1. Zn2NiTa2O8 in C2/c, temperature: 300, mass of: Zn, mass: 24.3: Boltzmann equation in r2SCAN+U, with Zn's mass set to 24.3 mean width of the phonons, as a share of their frequency, at 300 K by the Boltzmann equation in r2SCAN+U, with one element's mass changed 2.20 %, share of the lattice thermal conductivity that is tunnelling between modes at 300 K by the Boltzmann equation in r2SCAN+U, with one element's mass changed 11.00 %, share of the heat-carrying phonons' scattering that is by four-phonon collisions at 300 K by the Boltzmann equation in r2SCAN+U, with one element's mass changed 6.0 %, free path beyond which half of the heat is carried at 300 K by the Boltzmann equation in r2SCAN+U, with one element's mass changed 54.6 nm
2. Li₃UPu₂S₆ in C2/m: HSE06 hybrid DFT theoretical least direct gap 0.46 eV
3. scheelite YNbO₄, substitutional zirconium impurity at the yttrium site, Δμ at the growth limit of lowest defect ΔHf: r2SCAN with HSE06 band edges (remark: further charges may be stable) formation energy with Fermi level in mid gap -1.00 eV
4. Mg₂Ta₂FeCoIr₂ in P4̄m2: r2SCAN meta-GGA interband ε2 (3 eV) 21, interband ε2 (5 eV) 9.8
5. Ca₁₀(AsO₄)₆Se in P3̄: r2SCAN meta-GGA shear modulus 39.7 GPa, Young's modulus 103 GPa, Poisson ratio 0.29, density 3.79 g/cm³, hydrostatic bulk modulus 82.2 GPa, universal anisotropy index 0.05
6. Bi2S3 in R-3m: r2SCAN meta-GGA electron-phonon coupling λ with 0.05 holes per atom in r2SCAN 0.392, logarithmic mean energy of the phonons that couple with 0.05 holes per atom in r2SCAN 12.5 meV, superconducting temperature by anisotropic theory with 0.05 holes per atom in r2SCAN 0.5 K, superconducting temperature with 0.05 holes per atom in r2SCAN 0.4 K
7. ReIr in P-6m2: r2SCAN meta-GGA theoretical band gap with spin-orbit coupling 0.00 eV
8. GaAl₂N₂Sb in I4̄m2: MS1 density of states within about 0.2 eV of the Fermi level 0.418 states/eV per atom
9. LaNiPdSnSb in P4/nmm: r2SCAN meta-GGA field gradient Vzz (La) 4.24 ×10²¹ V/m², field gradient's asymmetry (La) 0.00, quadrupole coupling size (La) 21.1 MHz, highest NQR line (La) 4.52 MHz, field gradient Vzz (Ni) -0.46 ×10²¹ V/m², field gradient's asymmetry (Ni) 0.00
10. Co₂Ni in Immm: r2SCAN meta-GGA quadrupole coupling size (Ni) 4.00 MHz, highest NQR line (Ni) 2.08 MHz
11. 12R-Rb₂LiFeF₆: r2SCAN+U theoretical band gap 3.50 eV
12. YPaC₂(101̄4) surface in R3̄m: r2SCAN meta-GGA (remark: on (10−14), next to C, Pa and Y) energy of N2's fragments side by side in r2SCAN -2.15 eV
13. CdBiO₂I in I4mm: r2SCAN meta-GGA volume 21.0 Å³/atom
14. LaAcRh4 in F-43m: r2SCAN meta-GGA states at the Fermi level 0.41 per eV per atom
15. Ag2Sb2TeSe in Pmc21, 1 + 1 superlattice: HSE06 hybrid DFT (remark: doubtful: it includes the strain energy of another functional's geometry) energy of formation -0.14 eV/atom
16. amorphous silicon boron calcium oxide (Si₀.₅₄B₀.₂₈Ca₀.₁₈O₁.₆₈): r2SCAN+rVV10 (remark: a learned potential made the glass) density 2.377 g/cm³, Young's modulus 56.540 GPa, mean coordination of the cations 4.122, mean bond length 1.778 Å, formation energy -2.931 eV/atom
17. CrVAsO₆ in P4₂nm, T = 600 K: r2SCAN+U lattice thermal conductivity (a) 10 W/(m K), lattice thermal conductivity (b) 10 W/(m K), lattice thermal conductivity (c) 13 W/(m K)
18. Ba₂ZrTe₂S₂ in I4/mmm, T = 600 K: r2SCAN+rVV10 cubic forces at classical thermal displacements percent of harmonic 25, four phonon percent of heat carrying phonons scattering 21, tunnelling percent of conductivity 16
19. Cu₂SnS₂ in Pm: r2SCAN meta-GGA gap slope with pressure -1.3 meV/GPa, theoretical gap slope with log volume 0.05 eV, hydrostatic bulk modulus 35.7 GPa
20. MnAu₆In in C2/m: r2SCAN meta-GGA states at Fermi level with spin-orbit coupling 0.33 per eV per atom
21. amorphous In76Zn24 oxide: r2SCAN+rVV10 (remark: a learned potential made the glass) density 6.646 g/cm³, Young's modulus 109.149 GPa, mean coordination of the cations 5.254, mean bond length 2.128 Å, formation energy -1.731 eV/atom
22. interface of Sr₀.₅Pb₀.₅TiO₃ with KNb₀.₇₅Sb₀.₂₅O₃, strained to SrTiO₃ (001): a dielectric-dependent hybrid+SOC hole barrier from the first layer into the second 1.431 eV, theoretical first layer's gap 2.535 eV, theoretical second layer's gap 3.339 eV
23. amorphous Se-As-Sb (28 at.% As and 20 at.% Sb, balance Se): a learned potential density 4.716 g/cm³, number density 32.876 atoms/nm³, mean coordination 2.548
24. SrCa₂As₂ in P3̄m1, constrained to the SrCa₂P₂ lattice: DD-RSH-CAM theoretical band gap 2.37 eV